First-principles data

formula  symmetry  case  functional  result
ordered In0.5Al0.5As0.5Sb0.5  Pmm2  [010] axis strained uniaxially by +2.4%  GGA-PBEsol  lowest optical-branch frequency at the BZ center (negative for an imaginary mode) 33.94 cm⁻¹
Y6CoPt2  P2_1/c  -  r2SCAN meta-GGA  ω_p 1.86 eV; r.m.s. Fermi speed 2.08 ×10⁵ m/s; ρλ 32.0 ×10⁻¹⁶ Ω m²; min. plasma freq. 1.80 eV; maximum plasma energy ħω_p 1.92 eV; electrical resistivity times electron mean free path (ρ·λ) for transport along the best axis 29.5 ×10⁻¹⁶ Ω m²